DFT results

formula, symmetry, theory, result
ZrSnSi2Se6, P-31c, r²SCAN+rVV10, magnetic moment 0.0 μB/atom
LaPt4Ga2Al intermetallic, R-3m, DFT-r2SCAN, spectral extent of optical hyperbolicity 0.00 eV; average imaginary part of the interband relative permittivity (800–2500 nm) 47
Mn2CoIr intermetallic, I-4m2, DFT-r2SCAN, E_f -0.3 eV atom⁻¹
Cs2Sn2Cl5I, Amm2, M06-2X, theoretical band gap 4.2 eV
cesium selenide Cs2Se3, Cmc21, r²SCAN+rVV10, vibrational Helmholtz free energy at 50 K 15 meV atom⁻¹; vibrational Helmholtz free energy at 100 K 5 meV atom⁻¹; vibrational Helmholtz free energy at 200 K -30 meV atom⁻¹; vibrational Helmholtz free energy at 298 K -77 meV atom⁻¹; vibrational Helmholtz free energy at 600 K -266 meV atom⁻¹; vibrational Helmholtz free energy at 1000 K -575 meV atom⁻¹
barium palladium arsenide Ba3Pd2As2, Immm, r²SCAN+rVV10, resistivity–mean free path product along the worst axis 307 ×10⁻¹⁶ Ω m²
Ni3Zn2Ga2 intermetallic, R-3m, DFT-r2SCAN, B_0 144 GPa
Li3MnNbO6, C2, r²SCAN+U, electron effective mass 3.10 m₀